Computed values

YFeAl$_4$ in P2$_1$/m | r2SCAN | unit cell volume: 208.9 Å³ | number of formula units Z: 2
CO2 in P6222 | AM05 | cell volume V (9 atoms): 73.46 Å³
Mg$_2$FeGe$_2$ in C2/m | r2SCAN | conventional cell volume: 350.0 Å³ | number of formula units Z: 4 | volume per atom: 17.50 Å³
TiMo$_6$Mn in R$\bar{3}$m | r2SCAN | cell volume (hexagonal axes): 366.0 Å³ | number of formula units Z: 3
Tl$_3$SbS$_3$ in R3m | PBE | cell volume V (hexagonal axes): 631.9 Å³ | number of atoms in the cell: 21
CoAl in R$\bar{3}$m | LDA | unit cell volume (hexagonal axes): 65.39 Å³ | number of formula units Z: 3
ScRuZn$_5$ in P4/mmm | PET-OMat-S (machine-learned potential) | cell volume V: 120.8 Å³ | number of atoms in the cell: 7 | volume per atom: 17.25 Å³
HfSn$_2$SiO$_8$ in C2/m | MACE-MPA-0 (machine-learned potential) | cell volume V (24 atoms): 271.8 Å³
In5AlAs4Sb2 in P3m1 | PET-OMAD-S (machine-learned potential) | unit cell volume (12 atoms): 351.9 Å³ | volume per atom: 29.33 Å³
AlTiBi2O6 in Fm-3m | r2SCAN | unit cell volume: 458.4 Å³ | number of atoms in the cell: 40
cubic PbTiO$_3$ in Pm$\bar{3}$m | PBEsol | unit cell volume (5 atoms): 59.98 Å³ | volume per atom: 12.00 Å³
LiNbSe$_3$ in R3c | SevenNet-0+D3(BJ) (machine-learned potential) | volume of the unit cell (hexagonal axes, 30 atoms): 633.2 Å³